Computed values

GGA-PBEsol run on UFeGa (P-62m) finished: cell volume = 140.2 Å³, number of formula units Z = 3, volume per atom = 15.58 Å³